Compound & Symmetry & Method & Result \\
\hline
Ag2GaSbS4 & Pmn21 & DFT (r2SCAN) & average Ag Bader charge 0.45 e; average Ga Bader charge 1.30 e; average Sb Bader charge 1.27 e; average S Bader charge -0.87 e \\
Tl2TiSi3O9 & P63/m & DFT (r2SCAN) & average Tl Bader charge 0.83 e; average Ti Bader charge 2.47 e; average Si Bader charge 3.33 e; average O Bader charge -1.57 e \\
Tl$_{2}$CrU$_{2}$S$_{6}$ (thallium chromium uranium sulfide) & #12 & r²SCAN+rVV10 & average Tl Bader charge 0.62 e; average Cr Bader charge 1.39 e; average U Bader charge 2.02 e; average S Bader charge -1.11 e \\
La$_{2}$Au$_{4}$Al$_{3}$Si (lanthanum gold aluminum silicide) & #115 & DFT (r2SCAN) & average La Bader charge 1.59 e; average Au Bader charge -2.08 e; average Al Bader charge 1.62 e; average Si Bader charge 0.27 e \\
NiIrSi$_{2}$ (nickel iridium silicide) & #25 & DFT (r2SCAN) & average Ni Bader charge -0.40 e; average Ir Bader charge -1.51 e; average Si Bader charge 0.95 e \\
CuInTiS$_{4}$ (copper indium titanium sulfide) & #74 & DFT (r2SCAN) & average Cu Bader charge 0.63 e; average In Bader charge 1.44 e; average Ti Bader charge 1.87 e; average S Bader charge -0.99 e \\
intermetallic La$_{5}$Ni$_{5}$Cu$_{2}$ & #12 & DFT (r2SCAN) & average La Bader charge 1.23 e; average Ni Bader charge -0.97 e; average Cu Bader charge -0.65 e \\
Cs2LiRhCl6 & P-3m1 & r²SCAN+rVV10 & average Cs Bader charge 0.88 e; average Li Bader charge 0.91 e; average Rh Bader charge 1.00 e; average Cl Bader charge -0.61 e \\